First-principles data

HSE06+D3(BJ) run on bismuthinite (Bi₂S₃) finished: cell volume = 472.3 Å³, number of formula units Z = 4
PET-OMAD-S (machine-learned potential) run on LaIrSn₃ [I4mm, no. 107] finished: cell volume (10 atoms) = 245.7 Å³
DFT-PBEsol run on Gd₂Au₂GaAs [P-6m2, no. 187] finished: cell volume (6 atoms) = 126.7 Å³
DFT-PBEsol run on L12 LuAl₃ finished: cell volume = 72.21 Å³, number of atoms in the cell = 4
DFT-HSE06 run on Sc₃GaO [Cmcm, no. 63] finished: cell volume (20 atoms) = 334.0 Å³
DFT-HSE06 run on Li2SbTe [Amm2] finished: cell volume = 195.5 Å³, number of atoms in the cell = 8
DFT-PBEsol run on SiGe [Cm, no. 8] finished: cell volume = 437.3 Å³, number of atoms in the cell = 20
r2SCAN+D3(BJ) run on AgInSnO₄ [I-4, no. 82] (remark: doubtful: it relaxed to a cell whose proportions differ from the given one's by over 8%) finished: cell volume (14 atoms) = 245.0 Å³, volume per atom = 17.50 Å³
r2SCAN+rVV10 run on Sc₅SbTe₄ [I4/m, no. 87] finished: cell volume = 503.6 Å³, number of formula units Z = 2
BEEF-vdW run on pyrite-type RuO₂ finished: cell volume = 117.7 Å³, number of formula units Z = 4
optPBE-vdW run on CdMoN₂ [P6₃/mmc, no. 194] finished: cell volume = 94.21 Å³, number of formula units Z = 2
DFT-PBEsol run on Li₂Mg₂CO [R3m, no. 160] finished: cell volume (hexagonal axes, 18 atoms) = 203.4 Å³
r2SCAN+rVV10 run on TaRuNiCu [P-1, no. 2] finished: cell volume = 52.21 Å³, number of formula units Z = 1
r2SCAN+rVV10 run on GeTe2 [Ibam] finished: cell volume (12 atoms) = 414.7 Å³
DFT-PBEsol run on Ag₂CuInS₄ [Aem2, no. 39] finished: cell volume = 682.0 Å³, number of formula units Z = 4
DFT-PBEsol run on Co₂Ag₂Cu₃ [Cm, no. 8] finished: cell volume = 177.7 Å³, number of atoms in the cell = 14, volume per atom = 12.69 Å³
DFT-r2SCAN run on Mg₄AuGaSi [P4/mmm, no. 123] finished: cell volume = 135.0 Å³, number of atoms in the cell = 7
PET-OMat-S (machine-learned potential) run on Sr2TiMnO6 [P4/mmm] (remark: not the ground state) finished: cell volume = 119.5 Å³, number of formula units Z = 1
DFT-PBE run on Ga₈N₅P₃ [P3m1, no. 156] finished: cell volume (Z = 1) = 238.0 Å³
r2SCAN+rVV10 run on C₁₄H₁₄N₂O₂S₂ [P-1, no. 2] finished: cell volume = 702.4 Å³, number of formula units Z = 2, volume per atom = 10.33 Å³
DFT-PBEsol run on Ba₂SrV₂O₈ [R-3m, no. 166] finished: cell volume (hexagonal axes) = 591.1 Å³, number of formula units Z = 3, volume per atom = 15.16 Å³
DFT-HSE06 run on KIrS₂ [P6₃/mmc, no. 194] finished: cell volume = 159.5 Å³, number of formula units Z = 2
DFT-PBEsol run on Ba₂HfO₄ [I4/mmm, no. 139] finished: cell volume = 231.7 Å³, number of atoms in the cell = 14
DFT-PBEsol run on ZnIn₄Sb₄S [R3m, no. 160] finished: cell volume (hexagonal axes, 30 atoms) = 954.9 Å³
DFT-PBEsol run on Tm3PbC [Pm-3m] finished: cell volume (5 atoms) = 112.1 Å³
r2SCAN+U run on Na₂Mn₂Si₂O₇ [P2₁/c, no. 14] finished: cell volume (52 atoms) = 666.1 Å³
r2SCAN+D4 run on BiSb [R3m, no. 160] finished: cell volume (hexagonal axes) = 200.6 Å³, number of atoms in the cell = 6, volume per atom = 33.43 Å³
MACE-MPA-0 (machine-learned potential) run on Eu₃SnZnTe₅ [R3m, no. 160] finished: cell volume (hexagonal axes) = 979.9 Å³, number of atoms in the cell = 30, volume per atom = 32.66 Å³
r2SCAN+rVV10 run on MgGa₂Se₄ [I-42m, no. 121] finished: cell volume = 347.9 Å³, number of formula units Z = 2
DFT-PBE run on MoCo2Ge [Fm-3m] (remark: doubtful) finished: cell volume = 206.0 Å³, number of formula units Z = 4, volume per atom = 12.87 Å³
DFT-r2SCAN run on InGaAl2Sb4 [Cm] finished: cell volume (16 atoms) = 491.5 Å³
DFT-PBEsol run on YRu₂Si₂ [I4/mmm, no. 139] finished: cell volume (10 atoms) = 162.7 Å³, volume per atom = 16.27 Å³